{"formula": "TiNbC₂", "sg": "R3̄m", "xc": "PET-MAD-S 1.6 (machine-learned potential)", "unit cell volume (hexagonal axes, 12 atoms) [Å³]": 128.7}
{"formula": "aragonite-type PbCO₃", "xc": "vdW-DF-cx", "unit cell volume [Å³]": 267.0, "number of formula units Z": 4}
{"formula": "La₅Mn₅O₁₆", "sg": "P1", "xc": "r2SCAN", "unit cell volume [Å³]": 926.6, "number of formula units Z": 3}
{"formula": "B2 RuGa", "sg": "Pm3̄m", "xc": "LDA", "unit cell volume [Å³]": 26.29, "number of atoms in the cell": 2}
{"formula": "ReNiPdSe6", "sg": "P312", "xc": "rev-vdW-DF2", "unit cell volume (Z = 1) [Å³]": 177.4, "volume per atom [Å³]": 19.71}
{"formula": "Mo₂GaC", "sg": "P6̄m2", "xc": "r2SCAN", "unit cell volume (Z = 1) [Å³]": 52.25, "volume per atom [Å³]": 13.06}
{"formula": "AuIn₄", "sg": "I4/mmm", "xc": "PBEsol", "unit cell volume [Å³]": 233.6, "number of formula units Z": 2}
{"formula": "Al₅P₄Sb", "sg": "Imm2", "xc": "MACE-MPA-0 (machine-learned potential)", "unit cell volume [Å³]": 443.6, "number of formula units Z": 2}